Computed values

formula; symmetry; method; remark; result
orthorhombic SO2; Aea2; r2SCAN+D3(BJ); doubtful; volume of the unit cell (Z = 4) 202.5 Å³
Ta3S2; I4/mmm; vdW-DF-cx; -; "volume of the unit cell 164.8 Å³; number of atoms in the cell 10"
monoclinic SrGeSb2O8; C2/m; LAK; -; "volume of the unit cell (Z = 2) 348.1 Å³; volume per atom 14.51 Å³"
rhombohedral Sr8SnPbO12; R-3; r²SCAN; -; "volume of the unit cell (hexagonal axes) 1046 Å³; number of atoms in the cell 66; volume per atom 15.85 Å³"
cubic Ga4AsN3; P-43m; MS-B86bl; -; volume of the unit cell (Z = 1) 112.7 Å³
orthorhombic La3SnO; Imm2; BLYP; -; "volume of the unit cell (Z = 2) 299.5 Å³; volume per atom 29.95 Å³"
monoclinic Pd8GaGe2; C2/m; r²SCAN; -; volume of the unit cell (Z = 2) 331.3 Å³
tetragonal Fe4Co2SiGe; P-4m2; MACE-MPA-0 (machine-learned potential); -; "volume of the unit cell 91.73 Å³; number of formula units Z 1"
NiCu2; I4/mmm; SevenNet-0 (machine-learned potential); -; volume of the unit cell (6 atoms) 68.57 Å³
LaTiRh2Zn; I-4m2; GGA-PBEsol; -; volume of the unit cell (10 atoms) 184.3 Å³
C3H6N8; P-1; PET-OMAD-S+D3(BJ) (machine-learned potential); -; "volume of the unit cell 279.1 Å³; number of atoms in the cell 34"
triclinic MnV3O5; P-1; r2SCAN+U; -; volume of the unit cell (18 atoms) 195.1 Å³
baddeleyite-type TiO2; P21/c; GGA-PBEsol; -; "volume of the unit cell 114.5 Å³; number of formula units Z 4"
MgPd2Ag; I4/mmm; r²SCAN; -; "volume of the unit cell 126.9 Å³; number of formula units Z 2"
Mg2Ta4Se3S5; Pm; GGA-PBEsol; -; "volume of the unit cell 260.3 Å³; number of formula units Z 1"
BaSn3; P63/mmc; r²SCAN; -; volume of the unit cell (8 atoms) 259.8 Å³
monoclinic AgZnInS3; Cm; r²SCAN; -; volume of the unit cell (12 atoms) 273.6 Å³
monoclinic Sr2Hg2SeS3; Pm; HSE; -; "volume of the unit cell 283.4 Å³; number of formula units Z 1"
tetragonal Li6SiWO8; P-42m; PET-OMAD-S (machine-learned potential); -; "volume of the unit cell 281.2 Å³; number of atoms in the cell 16"
monoclinic NbMoSi4; C2/m; MS1; -; "volume of the unit cell 167.9 Å³; number of formula units Z 2; volume per atom 13.99 Å³"
tetragonal Na2SrSbH; P4/mmm; SCAN; -; "volume of the unit cell 118.4 Å³; number of formula units Z 1; volume per atom 23.67 Å³"
tetragonal SrCaNb2O6; P4/mmm; GGA-PBE; -; "volume of the unit cell 132.1 Å³; number of formula units Z 1"
tetragonal RbNaCuBr4; I-4m2; GGA-PBEsol; -; "volume of the unit cell 495.3 Å³; number of atoms in the cell 14"
trigonal CuAl5; P-3m1; PET-MAD-S 1.6 (machine-learned potential); -; "volume of the unit cell (12 atoms) 182.0 Å³; volume per atom 15.17 Å³"